Calculated properties

| Formula | Space group | System | Method | Remark | Net magnetic moment [μB per atom] |
|---|---|---|---|---|---|
| ordered Y3Mg1.5Zn0.5 | P21/m | - | r2SCAN | - | 0.13 |
| Mg5SiP2 | Pmmn | - | r2SCAN+rVV10 | - | 0.00 |
| MgY4GeSi2 | I4/mcm | - | r2SCAN | the magnetic order is undecided | 0.09 |
| SnCoSi2 | Pmmn | - | r2SCAN | - | 0.00 |
| IrMnO4 | P2/m | +2% biaxial strain in (100), no Poisson relaxation | HSE06 | doubtful | 0.33 |
| NiK4O4 | C2/m | spins antiparallel between neighbouring (001) planes | r2SCAN | - | 0.00 |
| Ti12Zr5PdPb18O54 | Pm | - | r2SCAN | - | 0.00 |
| AgMnS2 | P63/mmc | - | PBEsol | - | 0.52 |